| Formula | Space group | System | Functional | Remark | Result |
|---|---|---|---|---|---|
| triclinic GeAt4O12 | #2 | F incorporated on the O sublattice (FO), crystallographic site 2i, (x, y, z) = (0.27, 0.11, 0.55) | r2SCAN with HSE06 band edges | - | number of unpaired electrons per defect of charge +1 0.00; number of unpaired electrons per defect of charge 0 1; number of unpaired electrons per defect of charge -1 0.00 |
| monoclinic Mg2TeSe | #8 | Al incorporated on the Mg sublattice (AlMg), position 2a, x/a = 0.23, y/b = 0, z/c = 0.74 | r2SCAN+rVV10 with HSE06 band edges | - | number of unpaired electrons per defect of charge +1 0.00; number of unpaired electrons per defect of charge 0 1; number of unpaired electrons per defect of charge -1 0.00 |
| tetragonal Zn2GeSiN4 | #82 | Al incorporated on the Ge sublattice (AlGe) | r2SCAN with HSE06 band edges | further charges may be stable | number of unpaired electrons per defect of charge 0 1; number of unpaired electrons per defect of charge -1 0.00 |
| La2AgP2O | C2/m | C on O's site | r2SCAN with HSE06 band edges | further charges may be stable | number of unpaired electrons per defect of charge -1 1; number of unpaired electrons per defect of charge -2 0.00 |